Simulation summary

DFT-LDA gives CsKLiInCl6 in P3m1 a me* of 0.59 m_0. r2SCAN+rVV10 gives C8H12CdN6O4S2 in #14 a me* of 3.80 m_0. r2SCAN+rVV10 gives K6MnSe4 in #186 a me* of 0.41 m_0. r²SCAN predicts that AgCrZrS4 in #8 has a me* of 0.80 m_0. r2SCAN+D3(BJ) predicts that In2GaAlSb3P in #8 (remark: doubtful: the gap is so narrow that the bands may be inverted) has a me* of 0.04 m_0. r²SCAN gives BaB4O6F2 in P21/c a me* of 0.64 m_0.